First-principles data

r2SCAN+rVV10 with HSE06 band edges predicts that PtTe₂/W₀.₅Mo₀.₅Te₂ bilayer (remark: this method failed a lab check: barrier for holes) has a hole barrier from the lower sheet into the upper of -0.434 eV.
r2SCAN+rVV10 with HSE06 band edges gives InOBr/HfSe₂ bilayer (remark: this method failed a lab check: barrier for holes) a hole barrier from the lower sheet into the upper of 2.06 eV.
r2SCAN+rVV10 with HSE06 band edges gives ZrSe2 on In2Se3-oct (remark: this method failed a lab check: barrier for holes) a hole barrier from the lower sheet into the upper of -0.867 eV.
r2SCAN+rVV10 with HSE06 band edges gives CdCl₂/HfS₃ bilayer (remark: this method failed a lab check: barrier for holes) a hole barrier from the lower sheet into the upper of 2.38 eV.
r2SCAN+rVV10 with HSE06 band edges predicts that PtSeS/WSi₂N₄ bilayer (remark: this method failed a lab check: barrier for holes) has a hole barrier from the lower sheet into the upper of 1.018 eV.